Calculated properties

Calculations on AgBr5MnRb2 (#36) with r2SCAN+U+rVV10 yield a total magnetic moment of 0.00 μB/formula unit.

With DFT-r2SCAN, we obtain for Ba7O24Pb4SrTi4 (#25) a total magnetic moment of 0.00 μB per formula unit.

With DFT-r2SCAN, we obtain for FeMnRu2 (#123) a total spin moment of 0.00 μB/formula unit.

Calculations on AcBrS (#29) with r2SCAN+rVV10 yield a magnetic moment of 0.00 μB/formula unit.

Calculations on Ga3Ni12Sn (#123) with DFT-PBE yield a net magnetic moment per formula unit of 2.58 μB.

Calculations on Al17Gd8N3O45Si3Y4 (#1) with DFT-r2SCAN (remark: the magnetic order is undecided) yield a magnetic moment per formula unit of 0.00 μB.

With r2SCAN+rVV10, we obtain for Al2Cu2Se3Te (#5) a net magnetic moment of 0.00 μB/formula unit.

Calculations on Ba8Nb7O28W (#1) with DFT-r2SCAN (remark: the magnetic order is undecided) yield a net magnetic moment of 1.00 μB per formula unit.

With r2SCAN+U, we obtain for AgMnIO6 (R3) (remark: the magnetic order is undecided) a total spin moment of 3.00 μB/formula unit.

Calculations on rhombohedral AlF6K2Li with DFT-r2SCAN yield a total spin moment of 0.00 μB/formula unit.

Calculations on pyrochlore KO6Os2 with optB88-vdW yield a magnetic moment of 0.00 μB per formula unit.

With r2SCAN+rVV10, we obtain for BaNaO7ScSi2 (#11) a net magnetic moment of 0.00 μB per formula unit.

Calculations on Heusler AlRu2Ta with DFT-r2SCAN yield a magnetic moment of 0.00 μB/formula unit.

With DFT-r2SCAN, we obtain for NaPtCoF6 (P42nm) (remark: another spin order may be lower) a net moment of 2.00 μB per formula unit.

Calculations on BaS4Zn3 (#3) with DFT-r2SCAN yield a magnetic moment of 0.00 μB per formula unit.

Calculations on BaCa2Te3 (#164) with r2SCAN+rVV10 yield a total magnetic moment of 0.00 μB/formula unit.

Calculations on AgGeHgLiSe4 (#82) with r2SCAN+rVV10 yield a magnetic moment of 0.00 μB/formula unit.

With DFT-PBEsol, we obtain for Gd3In3Pt2 (#189) (remark: other calculations of this phase find no net moment) a net magnetic moment of 21.25 μB/formula unit.

Calculations on BeCa2Pd2 (#71) with DFT-r2SCAN yield a net moment of 0.00 μB per formula unit.

Calculations on Co4NbTi (#51) with r2SCAN+rVV10 (remark: another spin order may be lower) yield a total spin moment per formula unit of 5.15 μB.

With r2SCAN+rVV10, we obtain for C20H28N8Na2NiO6 (#2) a magnetic moment of 2.00 μB/formula unit.

With r2SCAN+rVV10, we obtain for antiperovskite Sr3PbO (Pm-3m) a net moment of 0.00 μB/formula unit.

Calculations on Sr2Sc2Bi2S (I4/mmm) with r2SCAN+rVV10 yield a net moment per formula unit of 1.41 μB.

Calculations on MnTe2Tl (#119) with DFT-r2SCAN yield a magnetic moment of 4.0 μB per formula unit.